Computed values

We ran a learned potential on Ge27As15Te26.7Se31.3 glass and found that its density ρ is 4.696 g/cm^3, its atomic number density ρ0 is 31.554 atoms/nm³ and its ⟨r⟩ is 2.723. We ran r²SCAN+rVV10 on Er2CuAl in #123 and found that its density ρ is 8.43 g/cm^3, its energy above the lowest-energy combination of other phases is 28 meV/atom and its DOS at the Fermi level is 0.61 per eV per atom. We ran GGA-PBEsol on TaRuCoAl in #47 and found that its density ρ is 11.19 g/cm^3, its nearest-neighbor distance averaged over all atoms is 2.597 angstrom, its a is 3.054 angstrom, its b-axis length is 4.201 angstrom, its c-axis length is 4.255 angstrom and its mean distance d_avg of the 12 nearest atoms from the Al site is 2.735 angstrom. We ran r²SCAN on Hf3Se2S in #123 and found that its density ρ is 8.89 g/cm^3, its energy above the lowest-energy combination of other phases is 494 meV/atom, its cohesive energy Ec is 5.47 eV per atom and its DOS at the Fermi level is 0.56 per eV per atom. When LaNdGa2O6 in #11 is calculated with r²SCAN, the density ρ is 7.36 g/cm^3 and the energy above the lowest-energy combination of other phases is 2 meV/atom. We ran r²SCAN+rVV10 on 56.2Al2O3·43.8SrO glass (remark: a learned potential made the glass) and found that its density ρ is 3.49 g/cm^3. We ran GGA-PBEsol on CaZn in #221 and found that its density ρ is 3.71 g/cm^3, its energy above the lowest-energy combination of other phases is 12 meV/atom and its DOS at the Fermi level is 0.64 per eV per atom. In the lab, CaZn (CrB type, Cmcm) shows a density of 3.23 g/cm³ (X-ray density, X-ray diffraction). We ran r²SCAN+rVV10 on 63SiO2·20.5B2O3·16.4P2O5 glass (remark: a learned potential made the glass) and found that its density ρ is 2.25 g/cm^3. When K3AlTe3 in #14 is calculated with r²SCAN+rVV10, the density ρ is 3.39 g/cm^3. We ran r²SCAN+rVV10 on MgBeTe2 in #160 and found that its density ρ is 4.33 g/cm^3 and its cohesive energy Ec is 3.33 eV per atom. We ran HSE on Sc2Y2GaN5 in R-3m and found that its density ρ is 5.564 g/cm^3, its nearest-neighbor distance averaged over all atoms is 2.286 angstrom, its a is 3.266 angstrom, its c-axis length is 39.48 angstrom and its mean distance d_avg of the 6 nearest atoms from the Y site is 2.375 angstrom. When Pd5P8S2 in P21/c is calculated with rev-vdW-DF2, the density ρ is 5.36 g/cm^3 and the energy above the lowest-energy combination of other phases is 9 meV/atom. We ran r²SCAN+U on K2Ba2Cu5Ti5F36 in #2 and found that its density ρ is 3.07 g/cm^3. We ran r²SCAN+rVV10 on BeGa2Te2 in #119 and found that its density ρ is 5.48 g/cm^3, its energy above the lowest-energy combination of other phases is 229 meV/atom, its cohesive energy Ec is 3.11 eV per atom and its DOS at the Fermi level is 0.19 per eV per atom. When Ba2Ta5Nb10O32 in #1 is calculated with r²SCAN, the density ρ is 6.96 g/cm^3, the energy above the lowest-energy combination of other phases is -2 meV/atom, the cohesive energy Ec is 7.03 eV per atom and the DOS at the Fermi level is 0.20 per eV per atom. We ran rev-vdW-DF2 on tungsten disilicide in #194 and found that its density ρ is 8.47 g/cm^3, its energy above the lowest-energy combination of other phases is 378 meV/atom and its DOS at the Fermi level is 0.16 per eV per atom. In the lab, WSi2 (C11b, I4/mmm) shows a density of 9870 kg/m³.